Within PET-OMat-S (machine-learned potential), MgHCl in P63/mmc (+0.75% biaxial strain in the (11-20) plane) is found to have a strain energy of 0.319 meV per atom and a half-trace of the in-plane stress tensor (compression negative) of 0.352 GPa. Within SevenNet-l3i5 (machine-learned potential), MoTiTa₂Si₄ in No. 25 (-1% uniaxial strain parallel to [010]) is found to have a strain energy of 0.689 meV per atom and a uniaxial stress σ (positive in tension) of -1.387 GPa. Within SCC-DFTB (tight binding), Si in Ia-3 (-3% biaxial strain in the (001) plane, other dimensions held) is found to have a strain energy of 27.71 meV per atom and a half-trace of the in-plane stress tensor (compression negative) of -8.508 GPa. Within SevenNet-0 (machine-learned potential), In₃Ni₂ in No. 164 (+0.75% uniaxial strain parallel to [112̄0]) is found to have a strain energy of 0.163 meV per atom and a uniaxial stress σ (positive in tension) of 0.394 GPa. Within PET-OMat-S (machine-learned potential), Ti₂MoNbO₈ in No. 21 ((001) in-plane biaxial strain of -1.5%) is found to have a strain energy of 3.055 meV per atom and a half-trace of the in-plane stress tensor (compression negative) of -2.454 GPa. PtCaAs₂O₈ in No. 12 (+2% equibiaxial strain in (001), other strain components zero) was studied in GGA-PBEsol, where its strain energy equals 5.681 meV per atom and its half-trace of the in-plane stress tensor (compression negative) equals 3.413 GPa. Within r²SCAN, CSi₅ in No. 21 ((010) in-plane biaxial strain of +4.5%) is found to have a strain energy of 43.93 meV per atom and a half-trace of the in-plane stress tensor (compression negative) of 9.028 GPa. Within PET-OMat-S (machine-learned potential), Ti₄GeN₂ in No. 63 (+1.5% uniaxial strain parallel to [100]) is found to have a strain energy of 1.185 meV per atom and a uniaxial stress σ (positive in tension) of 2.369 GPa. Within GGA-PBEsol, PdSrSb in No. 187 (uniaxially strained by +3% along [11̄00], zero transverse strain) (remark: doubtful) is found to have a strain energy of 9.552 meV per atom. Within r²SCAN, Ni₃Ti₂ZrSi₃ in No. 156 ((0001) in-plane biaxial strain of +3%) is found to have a strain energy of 26.05 meV per atom and a half-trace of the in-plane stress tensor (compression negative) of 8.965 GPa. zinc-blende beryllium telluride ((111) in-plane biaxial strain of +1.5%) was studied in r²SCAN, where its strain energy equals 4.414 meV per atom and its half-trace of the in-plane stress tensor (compression negative) equals 2.039 GPa. Within MACE-MPA-0 (machine-learned potential), TaK₃SeTe₃ in No. 160 (-1% uniaxial strain parallel to [0001]) is found to have a strain energy of 0.274 meV per atom and a uniaxial stress σ (positive in tension) of -0.226 GPa. Within GGA-PBEsol, CoTi in No. 221 (-3.6% uniaxial strain parallel to [111]) is found to have a strain energy of 10.42 meV per atom and a uniaxial stress σ (positive in tension) of -7.232 GPa. Within rev-vdW-DF2, CrCu₂Se₄ in No. 121 (+2% uniaxial strain parallel to [001]) is found to have a strain energy of 0.641 meV per atom and a uniaxial stress σ (positive in tension) of 0.548 GPa. Within PET-OMAD-S (machine-learned potential), BaAl2Se2Te2 in Cccm (+2% uniaxial strain along [100]) is found to have a strain energy of 2.247 meV per atom and a uniaxial stress σ (positive in tension) of 1.153 GPa. HgZn4S5 in I-4 (+0.8% biaxial strain in the (001) plane) was studied in SevenNet-0 (machine-learned potential), where its strain energy equals 0.608 meV per atom and its half-trace of the in-plane stress tensor (compression negative) equals 0.564 GPa.